Computed values

Formula & Space group & Functional & Remark & Result \\
\hline
PaOs$_{3}$ intermetallic & Pm$\bar{3}$m & DFT-PBEsol & - & total magnetic moment 0.00 μB/formula unit \\
ferric oxide & Cmcm & DFT (r2SCAN) & - & net magnetic moment per f.u. 0.00 Bohr magnetons \\
SrV3In5 & P-1 & DFT (r2SCAN) & - & net magnetic moment 0.00 μB per formula unit \\
ThMgSbN & P6$_{3}$mc & DFT (r2SCAN) & - & magnetic moment per formula unit 0.00 μB \\
Mg$_{3}$MnNi$_{2}$ intermetallic & Fd$\bar{3}$m & DFT (r2SCAN) & the magnetic order is undecided & magnetic moment 3.89 μB/formula unit \\
CaRuO$_{4}$ (calcium ruthenium oxide) & P$\bar{1}$ & hybrid DFT (HSE06) & - & net magnetic moment 0.00 μB per formula unit \\
Rb$_{2}$Li$_{2}$SiS$_{4}$ & C222 & DFT-PBE & - & magnetic moment 0.00 μB per formula unit \\
Ca$_{2}$Mg$_{2}$Cd intermetallic & I4/mmm & DFT-PBEsol & - & net magnetic moment 0.00 μB/formula unit \\
SrMg$_{2}$Br$_{6}$ (strontium magnesium bromide) & P$\bar{3}$1m & r2SCAN+rVV10 & - & total spin moment per formula unit 0.00 μB \\
Gd$_{2}$CoAl$_{4}$Ge$_{2}$ (gadolinium cobalt aluminum germanide) & I4/mmm & r2SCAN+SOC & other calculations of this phase find no net moment & net magnetic moment 14.19 μB per formula unit \\
chromium arsenide & Pnma & DFT-PBEsol & other calculations of this phase find no net moment & magnetic moment per formula unit 2.44 μB \\
TlAlTe$_{2}$ (thallium aluminum telluride) & I$\bar{4}$m2 & r2SCAN+rVV10 & - & total spin moment 0.00 μB/formula unit \\
thorium nitride chloride & R$\bar{3}$m & hybrid DFT (HSE06) & - & net moment per formula unit 0.00 μB \\
Ag2SiTe3 & Cc & hybrid DFT (HSE06) & - & net magnetic moment 0.00 μB per formula unit \\
MoSn2Se6 & C2/m & DFT (r2SCAN) & not the ground state & net moment 1.53 μB/formula unit \\
VMn$_{3}$Se$_{6}$ (vanadium manganese selenide) & R$\bar{3}$ & hybrid DFT (HSE06) & another spin order may be lower & magnetic moment 14.0 μB/formula unit \\